Computed values

Formula  Symmetry  Functional  Unscreened free-carrier plasma energy ħω_p [eV]  Lowest principal unscreened plasma frequency [eV]  Lowest plasmon frequency [eV]  Plasmonic quality factor −ε_1/ε_2 at 633 nm  Solar absorptivity of the opaque material [%]  Visible transmittance T_vis at a film thickness of 10 nm [%]
Cu6AuAl2  P-1  r²SCAN  7.81  7.51  15.98  2.6  22  49